DFT results

We ran r2SCAN+rVV10 on C18H7F5 (C2/c, #15) and found that its energy above hull (E_hull) is 405 meV/atom, its E_coh per atom is 5.49 eV/atom and its ρ_calc is 1.56 g cm⁻³. When AsCoMn (F-43m, #216) is calculated with r2SCANh, the largest local moment is 4.03 μB, the spontaneous magnetization is 0.02 T and the FM stabilisation energy against the most favourable competing order is -21 meV per magnetic atom. When CdH4KLi (P63, #173) is calculated with r²SCAN, the formation energy per atom is -0.22 eV/atom. We ran r2SCAN+U on F3O5V3 (Cc, #9) and found that its Pugh ratio (K/G) is 1.36, its speed of longitudinal sound waves is 5.63 km/s, its speed of sound (transverse waves) is 3.43 km/s, its mean sound velocity v_m is 3.79 km/s, its Θ_D is 505 K and its glass limit of κ_lat is 1.4 W/(m K). We ran r2SCAN+SOC on Lu2O7Si2 (P21/c, #14) and found that its valence-band spin splitting is 0.00 meV, its spin-splitting coefficient α_VB is 0.00 eV Å, its magnitude of the conduction-band spin splitting is 0.00 meV and its conduction-band spin-splitting coefficient α is 0.00 eV Å. We ran GGA-PBEsol on Na2Pt2P2S7O (Cm) and found that its formation energy per atom is -0.70 eV/atom. We ran r2SCAN+SOC on mobile holes (h⁺) in B1 CsF and found that its (S²σ/τ)_max at T = 300 K is 38 ×10¹⁰ W/(m K² s), its (S²σ/τ)_max at T = 600 K is 75 ×10¹⁰ W/(m K² s) and its (S²σ/τ)_max at T = 900 K is 97 ×10¹⁰ W/(m K² s). When a vanadium substitutional on tin in Cd2GeP4Sn (I-4, #82) is calculated with r2SCAN with HSE06 band edges, the ε(+/0) − E_v is 0.10 eV, the E_c − ε(+/0) is 1.30 eV, the ε(0/−) − E_v is 0.72 eV and the E_c − ε(0/−) is 0.68 eV. We ran r²SCAN on Hf2SbSc (Cmcm, #63) and found that its maximum ρλ over the transport axes is 35.0 ×10⁻¹⁶ Ω m². When Al17O21N3 (P1) is calculated with derived from diffusion Monte Carlo on cohesion (with LDA's fixed nodes) and from the RPA on formation and cohesion (on r2SCAN's orbitals), the RPA underbinding in the cohesive energy is 0.30 eV/atom. We ran SevenNet-l3i5 (machine-learned potential) on Al5Cu2Ni2Rh (P4mm, #99) (-1% (001) biaxial strain) and found that its elastic strain energy is 0.480 meV/atom and its ⟨σ_∥⟩ (tension positive) is -0.612 GPa. When AuCdRbS2 (Pcca, #54) (at a temperature of 300 K) is calculated with r2SCAN+rVV10, the cubic-to-harmonic force ratio in percent at classical thermal displacements is 25, the percentage contribution of four-phonon processes to the scattering of heat-carrying phonons is 22 and the percentage of κ_lat carried by phonon coherences is 23. When LuPtSn (P31m, #157) is calculated with HISS, the mean density of states in a window of roughly ±0.4 eV centred on E_F is 0.265 states/eV per atom. When Na3BeAlSi2O8 (P21212) is calculated with r²SCAN, the electron effective mass along a is 0.49 m_0, the electron effective mass along b is 0.51 m_0 and the conduction-band effective mass along c is 0.51 m_0. We ran SevenNet-l3i5 (machine-learned potential) on Hf2LaZn (P4/mmm, #123) and found that its bulk modulus B_0 is 77 GPa. When Nb2O4Ti (P-1, #2) is calculated with r²SCAN, the V/N is 12.1 Å³/atom.